{"formula": "thallium gadolinium beryllium fluoride TlGdBeF6", "sg": "P21/m", "xc": "DFT-r2SCAN", "Gd local moment [μB]": 6.87}
{"formula": "Cu3OCl2", "sg": "Imm2", "xc": "DFT-r2SCAN", "crystal density [g cm⁻³]": 4.71, "E_compound − E_competing phases [meV/atom]": 73, "cohesive energy [eV per atom]": 3.44, "Fermi-level density of states [per eV per atom]": 0.21}